DFT results

P₂S₇ (P1̄, #2), positive charge carriers (holes) by r2SCAN + SOC → Seebeck coefficient at 900 K (doping 1e+18 per cm³) 752 μV/K, Seebeck coefficient at 900 K (doping 1e+19 per cm³) 554 μV/K, Seebeck coefficient at 900 K (doping 1e+20 per cm³) 356 μV/K, Seebeck coefficient at 900 K (doping 1e+21 per cm³) 166 μV/K
BaAgAs (P6₃/mmc, #194), n-type carriers by r2SCAN + SOC (remark: The undoped crystal's own electrons and holes change the coefficient by 10 μV/K or more up to 10¹⁸ per cm³ at 600 K and up to 10¹⁹ at 900 K, and the second set's often at heavier doping and lower temperature too. Those values, of which some even have their sign reversed, hang on the gap, and on giving electrons and holes the same relaxation time. r2SCAN usually makes a gap too narrow. HSE06 gives these bands a gap of 0.65 eV) → Seebeck coefficient at 900 K (doping 1e+18 per cm³) 39 μV/K, Seebeck coefficient at 900 K (doping 1e+19 per cm³) -268 μV/K, Seebeck coefficient at 900 K (doping 1e+20 per cm³) -312 μV/K, Seebeck coefficient at 900 K (doping 1e+21 per cm³) -156 μV/K
Ru2Ge3 (P-4c2), holes by HSE06 + SOC → Seebeck coefficient at 900 K (doping 1e+18 per cm³) 372 μV/K, Seebeck coefficient at 900 K (doping 1e+19 per cm³) 281 μV/K, Seebeck coefficient at 900 K (doping 1e+20 per cm³) 115 μV/K
KMo3Se3 (P63/m), electrons by r2SCAN + SOC (remark: The undoped crystal's own electrons and holes change the coefficient by 10 μV/K or more up to 10²⁰ per cm³ at 300 K, up to 10²⁰ at 600 K and up to 10²¹ at 900 K, and the second set's often at heavier doping and lower temperature too. Those values hang on the overlap, and on giving electrons and holes the same relaxation time. r2SCAN can close a real gap. HSE06 gives these bands no gap) → Seebeck coefficient at 900 K (doping 1e+18 per cm³) -7 μV/K, Seebeck coefficient at 900 K (doping 1e+19 per cm³) -7 μV/K, Seebeck coefficient at 900 K (doping 1e+20 per cm³) -7 μV/K, Seebeck coefficient at 900 K (doping 1e+21 per cm³) -14 μV/K
SrCuTeF (P4/nmm, #129), n-type carriers by HSE06 + SOC → Seebeck coefficient at 900 K (doping 1e+18 per cm³) -571 μV/K, Seebeck coefficient at 900 K (doping 1e+19 per cm³) -376 μV/K, Seebeck coefficient at 900 K (doping 1e+20 per cm³) -207 μV/K, Seebeck coefficient at 900 K (doping 1e+21 per cm³) -118 μV/K
WTe₂ (R3m, #160), positive charge carriers (holes) by HSE06 + SOC → Seebeck coefficient at 900 K (doping 1e+18 per cm³) 429 μV/K, Seebeck coefficient at 900 K (doping 1e+19 per cm³) 411 μV/K, Seebeck coefficient at 900 K (doping 1e+20 per cm³) 222 μV/K, Seebeck coefficient at 900 K (doping 1e+21 per cm³) 87 μV/K
In₂MoO₆ (P4₂/mnm, #136), positive charge carriers (holes) by HSE06 + SOC → Seebeck coefficient at 900 K (doping 1e+18 per cm³) 751 μV/K, Seebeck coefficient at 900 K (doping 1e+19 per cm³) 553 μV/K, Seebeck coefficient at 900 K (doping 1e+20 per cm³) 357 μV/K, Seebeck coefficient at 900 K (doping 1e+21 per cm³) 180 μV/K
ordered CdTe₀.₂S₀.₈ (I4̄m2, #119), positive charge carriers (holes) by r2SCAN + SOC (remark: The undoped crystal's own electrons and holes change the coefficient by 10 μV/K or more up to 10¹⁸ per cm³ at 900 K, and the second set's often at heavier doping and lower temperature too. Those values hang on the gap, and on giving electrons and holes the same relaxation time. r2SCAN usually makes a gap too narrow. HSE06 gives these bands a gap of 1.21 eV) → Seebeck coefficient at 900 K (doping 1e+18 per cm³) 428 μV/K, Seebeck coefficient at 900 K (doping 1e+19 per cm³) 508 μV/K, Seebeck coefficient at 900 K (doping 1e+20 per cm³) 316 μV/K, Seebeck coefficient at 900 K (doping 1e+21 per cm³) 116 μV/K
ZrSnF6 (P2/c), electrons by HSE06 + SOC → Seebeck coefficient at 900 K (doping 1e+18 per cm³) -719 μV/K, Seebeck coefficient at 900 K (doping 1e+19 per cm³) -521 μV/K, Seebeck coefficient at 900 K (doping 1e+20 per cm³) -324 μV/K, Seebeck coefficient at 900 K (doping 1e+21 per cm³) -133 μV/K
LaSb₃O₉ (Cmcm, #63), positive charge carriers (holes) by HSE06 + SOC → Seebeck coefficient at 900 K (doping 1e+18 per cm³) 736 μV/K, Seebeck coefficient at 900 K (doping 1e+19 per cm³) 538 μV/K, Seebeck coefficient at 900 K (doping 1e+20 per cm³) 340 μV/K, Seebeck coefficient at 900 K (doping 1e+21 per cm³) 145 μV/K
Zn₅In₂S₈ (I4̄m2, #119), positive charge carriers (holes) by HSE06 + SOC → Seebeck coefficient at 900 K (doping 1e+18 per cm³) 758 μV/K, Seebeck coefficient at 900 K (doping 1e+19 per cm³) 560 μV/K, Seebeck coefficient at 900 K (doping 1e+20 per cm³) 362 μV/K, Seebeck coefficient at 900 K (doping 1e+21 per cm³) 170 μV/K
Bi₂TeI (R3̄m, #166), n-type carriers by r2SCAN + SOC (remark: The undoped crystal's own electrons and holes change the coefficient by 10 μV/K or more up to 10²⁰ per cm³ at 300 K, up to 10²⁰ at 600 K and up to 10²⁰ at 900 K, and the second set's often at heavier doping and lower temperature too. Those values hang on the overlap, and on giving electrons and holes the same relaxation time. r2SCAN can close a real gap. HSE06 gives these bands no gap) → Seebeck coefficient at 900 K (doping 1e+20 per cm³) -17 μV/K, Seebeck coefficient at 900 K (doping 1e+21 per cm³) -45 μV/K
ScSiSe₃ (R3̄, #148), positive charge carriers (holes) by r2SCAN + SOC (remark: The undoped crystal's own electrons and holes change the coefficient by 10 μV/K or more up to 10¹⁸ per cm³ at 900 K, and the second set's often at heavier doping and lower temperature too. Those values hang on the gap, and on giving electrons and holes the same relaxation time. r2SCAN usually makes a gap too narrow. HSE06 gives these bands a gap of 2.02 eV) → Seebeck coefficient at 900 K (doping 1e+18 per cm³) 750 μV/K, Seebeck coefficient at 900 K (doping 1e+19 per cm³) 595 μV/K, Seebeck coefficient at 900 K (doping 1e+20 per cm³) 397 μV/K, Seebeck coefficient at 900 K (doping 1e+21 per cm³) 197 μV/K
Hf₃GeO₈ (I4̄2m, #121), n-type carriers by r2SCAN + SOC → Seebeck coefficient at 900 K (doping 1e+18 per cm³) -820 μV/K, Seebeck coefficient at 900 K (doping 1e+19 per cm³) -622 μV/K, Seebeck coefficient at 900 K (doping 1e+20 per cm³) -424 μV/K, Seebeck coefficient at 900 K (doping 1e+21 per cm³) -229 μV/K
Cd2SnO4 (Pbam), holes by HSE06 + SOC → Seebeck coefficient at 900 K (doping 1e+18 per cm³) 840 μV/K, Seebeck coefficient at 900 K (doping 1e+19 per cm³) 642 μV/K, Seebeck coefficient at 900 K (doping 1e+20 per cm³) 444 μV/K, Seebeck coefficient at 900 K (doping 1e+21 per cm³) 246 μV/K
PdP₂O₆ (C2/c, #15), n-type carriers by HSE06 + SOC → Seebeck coefficient at 900 K (doping 1e+18 per cm³) -796 μV/K, Seebeck coefficient at 900 K (doping 1e+19 per cm³) -597 μV/K, Seebeck coefficient at 900 K (doping 1e+20 per cm³) -399 μV/K, Seebeck coefficient at 900 K (doping 1e+21 per cm³) -199 μV/K
KC₃O₄N₃ (C2/m, #12), positive charge carriers (holes) by r2SCAN + SOC (remark: The undoped crystal's own electrons and holes change the coefficient by 10 μV/K or more up to 10¹⁸ per cm³ at 900 K, and the second set's often at heavier doping and lower temperature too. Those values hang on the gap, and on giving electrons and holes the same relaxation time. r2SCAN usually makes a gap too narrow. HSE06 gives these bands a gap of 1.61 eV) → Seebeck coefficient at 900 K (doping 1e+18 per cm³) 587 μV/K, Seebeck coefficient at 900 K (doping 1e+19 per cm³) 472 μV/K, Seebeck coefficient at 900 K (doping 1e+20 per cm³) 278 μV/K, Seebeck coefficient at 900 K (doping 1e+21 per cm³) 102 μV/K
SbSiSe₃ (R3̄, #148), n-type carriers by r2SCAN + SOC (remark: The undoped crystal's own electrons and holes change the coefficient by 10 μV/K or more up to 10¹⁸ per cm³ at 900 K, and the second set's often at heavier doping and lower temperature too. Those values hang on the gap, and on giving electrons and holes the same relaxation time. r2SCAN usually makes a gap too narrow. HSE06 gives these bands a gap of 0.89 eV) → Seebeck coefficient at 900 K (doping 1e+18 per cm³) -337 μV/K, Seebeck coefficient at 900 K (doping 1e+19 per cm³) -371 μV/K, Seebeck coefficient at 900 K (doping 1e+20 per cm³) -228 μV/K, Seebeck coefficient at 900 K (doping 1e+21 per cm³) -111 μV/K
Zr₂TiO₆ (P4₂/mnm, #136), n-type carriers by HSE06 + SOC → Seebeck coefficient at 900 K (doping 1e+18 per cm³) -846 μV/K, Seebeck coefficient at 900 K (doping 1e+19 per cm³) -648 μV/K, Seebeck coefficient at 900 K (doping 1e+20 per cm³) -449 μV/K, Seebeck coefficient at 900 K (doping 1e+21 per cm³) -250 μV/K
hexagonal GaTe (P63/mmc), electrons by r2SCAN + SOC (remark: The undoped crystal's own electrons and holes change the coefficient by 10 μV/K or more up to 10¹⁸ per cm³ at 600 K and up to 10¹⁹ at 900 K, and the second set's often at heavier doping and lower temperature too. Those values hang on the gap, and on giving electrons and holes the same relaxation time. r2SCAN usually makes a gap too narrow. HSE06 gives these bands a gap of 0.78 eV) → Seebeck coefficient at 900 K (doping 1e+18 per cm³) -137 μV/K, Seebeck coefficient at 900 K (doping 1e+19 per cm³) -327 μV/K, Seebeck coefficient at 900 K (doping 1e+20 per cm³) -189 μV/K, Seebeck coefficient at 900 K (doping 1e+21 per cm³) -62 μV/K
melilite-type Ca₂ZnGe₂O₇, n-type carriers by HSE06 + SOC → Seebeck coefficient at 900 K (doping 1e+18 per cm³) -525 μV/K, Seebeck coefficient at 900 K (doping 1e+19 per cm³) -329 μV/K, Seebeck coefficient at 900 K (doping 1e+20 per cm³) -149 μV/K
Rb₂SeCl₆ (Fm3̄m, #225), n-type carriers by r2SCAN + SOC → Seebeck coefficient at 900 K (doping 1e+18 per cm³) -677 μV/K, Seebeck coefficient at 900 K (doping 1e+19 per cm³) -479 μV/K, Seebeck coefficient at 900 K (doping 1e+20 per cm³) -283 μV/K, Seebeck coefficient at 900 K (doping 1e+21 per cm³) -102 μV/K
Ruddlesden-Popper Sr₂HfO₄ (I4/mmm, #139), n-type carriers by HSE06 + SOC → Seebeck coefficient at 900 K (doping 1e+18 per cm³) -626 μV/K, Seebeck coefficient at 900 K (doping 1e+19 per cm³) -428 μV/K, Seebeck coefficient at 900 K (doping 1e+20 per cm³) -233 μV/K, Seebeck coefficient at 900 K (doping 1e+21 per cm³) -71 μV/K
ZnNi(CN)₄ (P4₂/mcm, #132), positive charge carriers (holes) by r2SCAN + SOC (remark: The holes are so heavy that they may hop rather than move in bands, which the calculation assumes) → Seebeck coefficient at 900 K (doping 1e+18 per cm³) 809 μV/K, Seebeck coefficient at 900 K (doping 1e+19 per cm³) 611 μV/K, Seebeck coefficient at 900 K (doping 1e+20 per cm³) 412 μV/K, Seebeck coefficient at 900 K (doping 1e+21 per cm³) 206 μV/K